First-principles data

r²SCAN predicts that TiVN in P3m1, trigonal has a volume of the unit cell of 33.82 Å³ and a number of formula units Z of 1. rev-vdW-DF2 gives WSnSe₄ in P3m1, trigonal a volume of the unit cell (6 atoms) of 141.7 Å³. PBEsol gives NaYCo₄O₈ in F-43m, cubic a unit cell volume of 578.3 Å³ and a number of formula units Z of 4. PBE gives HfMoN₂ in P-6m2, hexagonal a unit cell volume of 43.48 Å³ and a number of formula units Z of 1.